DFT results

According to HISS, As7 Nb2 P1 Ta2 [P1, no. 1] has a unit cell volume of 208.4 Å³, a number of atoms in the cell of 12 and a volume per atom of 17.37 Å³.

At the MACE-MPA-0 (machine-learned potential) level, Bi2 Ni1 Zn1 [P-3m1, no. 164] shows a unit cell volume (Z = 1) of 89.80 Å³.

At the MACE-MPA-0 (machine-learned potential) level, TaWGe4 [P4/mmm] shows a unit cell volume (Z = 1) of 95.90 Å³.

According to DFT (PBE), Cs3YH6 [P21/c] has a unit cell volume of 519.2 Å³ and a number of formula units Z of 2.

According to SevenNet-l3i5 (machine-learned potential), S5 Ta2 [Cmmm, no. 65] has a unit cell volume (14 atoms) of 352.0 Å³ and a volume per atom of 25.14 Å³.

According to PBE0, calcite-type GaBO3 has a unit cell volume (hexagonal axes) of 257.1 Å³ and a number of formula units Z of 6.

At the DFT (PBEsol) level, Ca1 Ga6 Ir1 [P4/mmm, no. 123] shows a unit cell volume of 149.6 Å³ and a number of atoms in the cell of 8.

At the MS2 level, MgPt6Ga [P4/mmm] shows a unit cell volume of 117.5 Å³, a number of formula units Z of 1 and a volume per atom of 14.69 Å³.